We ran DFT (r2SCAN) on the Cr5B4 (112) surface (space group No. 131) and found that its electron work function is 5.0 eV.
When the BiCaO3 (010) surface (space group No. 14) (terminated by O over O and CaO) is calculated with DFT (r2SCAN), the half the trace of the surface stress tensor (tensile positive) is -0.2 N/m.
When CdSb2 (space group No. 164) is calculated with DFT (PBEsol) (remark: without LO-TO splitting), the maximum zone-center phonon frequency (no LO-TO splitting) is 136 cm-1.
When Ti2N(110)/Y2GeO5(20-1) is calculated with r2SCAN+rVV10 (remark: this method failed a lab check: work of separation), the work per unit area to separate the interface into two free surfaces is 2.70 J m⁻².
We ran PET-OMAD-S+D3(BJ) (machine-learned potential) on Cd4SSe2Te (space group P-4m2) (+0.5% uniaxial strain along [001]) and found that its ΔE vs. the undeformed cell is 0.043 meV/atom and its axial stress under uniaxial loading (tensile positive) is 0.105 GPa.
When Cu3Ni2 (space group No. 166) is calculated with MACE-MPA-0 (machine-learned potential), the lowest zone-center optical phonon frequency (negative if imaginary) is 71.20 cm-1.
We ran r2SCAN+rVV10 on MoW3Te6Se2 (space group No. 156) and found that its Pugh ratio (K/G) is 1.30, its v_l is 3.13 km/s, its sound velocity v_T (shear mode) is 1.93 km/s, its average acoustic velocity is 2.13 km/s, its Debye temp. is 219 K and its κ_ph,min is 0.46 W m-1 K-1.
We ran DFT (r2SCAN) on CuTaO3F (space group P-1) and found that its shear modulus is 46.5 GPa, its Young modulus is 120 GPa, its ν is 0.29, its crystallographic density D_x is 6.90 g/cm³, its bulk modulus B is 66.3 GPa and its universal anisotropy factor A_U is 5.2.